Computed values

| Crystal | Symmetry | Theory | Result |
|---|---|---|---|
| Cu2InGa2 | P63/mmc | r2SCAN | main component V_zz of the EFG tensor at Cu -2.97 ×10²¹ V/m²; Cu quadrupolar asymmetry parameter η_Q 0.00; unsigned quadrupole coupling constant (QCC) of Cu 15.8 MHz; maximum copper nuclear quadrupole resonance (NQR) frequency 7.91 MHz; main component V_zz of the EFG tensor at In 7.13 ×10²¹ V/m²; In quadrupolar asymmetry parameter η_Q 0.00 |
| Ba3Sr2InAl5 | P-6m2 | r2SCAN | main component V_zz of the EFG tensor at Sr -3.02 ×10²¹ V/m²; Sr quadrupolar asymmetry parameter η_Q 0.00; unsigned quadrupole coupling constant (QCC) of Sr 22.3 MHz; maximum strontium nuclear quadrupole resonance (NQR) frequency 3.72 MHz |
| Ca4IrIn | P-1 | r2SCAN | main component V_zz of the EFG tensor at In -7.10 ×10²¹ V/m²; In quadrupolar asymmetry parameter η_Q 0.57; unsigned quadrupole coupling constant (QCC) of In 133 MHz; maximum indium nuclear quadrupole resonance (NQR) frequency 21.5 MHz |
| Sn2GeS4 | No. 14 | r2SCAN+rVV10 | main component V_zz of the EFG tensor at Ge -3.84 ×10²¹ V/m²; Ge quadrupolar asymmetry parameter η_Q 0.28; unsigned quadrupole coupling constant (QCC) of Ge 18.2 MHz; maximum germanium nuclear quadrupole resonance (NQR) frequency 3.01 MHz |
| K2NaSbCl6 | P21/c | r2SCAN+rVV10 | main component V_zz of the EFG tensor at K -0.74 ×10²¹ V/m²; K quadrupolar asymmetry parameter η_Q 0.39; unsigned quadrupole coupling constant (QCC) of K 1.09 MHz; maximum potassium nuclear quadrupole resonance (NQR) frequency 0.556 MHz; main component V_zz of the EFG tensor at Na 0.179 ×10²¹ V/m²; Na quadrupolar asymmetry parameter η_Q 0.94 |
| K2BaSrBr6 | No. 14 | r2SCAN+rVV10 | main component V_zz of the EFG tensor at K -1.14 ×10²¹ V/m²; K quadrupolar asymmetry parameter η_Q 0.77; unsigned quadrupole coupling constant (QCC) of K 1.67 MHz; maximum potassium nuclear quadrupole resonance (NQR) frequency 0.913 MHz; main component V_zz of the EFG tensor at Ba -1.62 ×10²¹ V/m²; Ba quadrupolar asymmetry parameter η_Q 0.62 |
| Rb2SrI3Br | No. 71 | r2SCAN+rVV10 | main component V_zz of the EFG tensor at Rb -1.86 ×10²¹ V/m²; Rb quadrupolar asymmetry parameter η_Q 0.26; unsigned quadrupole coupling constant (QCC) of Rb 5.99 MHz; maximum rubidium nuclear quadrupole resonance (NQR) frequency 3.03 MHz; main component V_zz of the EFG tensor at Sr -2.13 ×10²¹ V/m²; Sr quadrupolar asymmetry parameter η_Q 0.75 |
| K2Li12Te7 | No. 147 | r2SCAN | main component V_zz of the EFG tensor at K -0.84 ×10²¹ V/m²; K quadrupolar asymmetry parameter η_Q 0.00; unsigned quadrupole coupling constant (QCC) of K 1.23 MHz; maximum potassium nuclear quadrupole resonance (NQR) frequency 0.613 MHz |
| MnPt2Al8 | Immm | r2SCAN | main component V_zz of the EFG tensor at Mn -1.27 ×10²¹ V/m²; unsigned quadrupole coupling constant (QCC) of Mn 10.1 MHz; maximum manganese nuclear quadrupole resonance (NQR) frequency 2.89 MHz |
| Rb3SbAt | No. 12 | r2SCAN+rVV10 | main component V_zz of the EFG tensor at Sb 43.9 ×10²¹ V/m²; Sb quadrupolar asymmetry parameter η_Q 0.04; unsigned quadrupole coupling constant (QCC) of Sb 576 MHz; maximum antimony nuclear quadrupole resonance (NQR) frequency 173 MHz; main component V_zz of the EFG tensor at At 6.82 ×10²¹ V/m²; At quadrupolar asymmetry parameter η_Q 0.84 |
| Cs2Ag2CdCl6 | No. 166 | r2SCAN+rVV10 | main component V_zz of the EFG tensor at Cd -1.40 ×10²¹ V/m²; Cd quadrupolar asymmetry parameter η_Q 0.00; main component V_zz of the EFG tensor at Cl 11.0 ×10²¹ V/m²; Cl quadrupolar asymmetry parameter η_Q 0.32; unsigned quadrupole coupling constant (QCC) of Cl 21.7 MHz; maximum chlorine nuclear quadrupole resonance (NQR) frequency 11.0 MHz |
| Cs2RbGa9 | No. 119 | r2SCAN | main component V_zz of the EFG tensor at Cs -7.65 ×10²¹ V/m²; Cs quadrupolar asymmetry parameter η_Q 0.05; unsigned quadrupole coupling constant (QCC) of Cs 0.635 MHz; maximum cesium nuclear quadrupole resonance (NQR) frequency 0.136 MHz; main component V_zz of the EFG tensor at Rb -3.58 ×10²¹ V/m²; Rb quadrupolar asymmetry parameter η_Q 0.00 |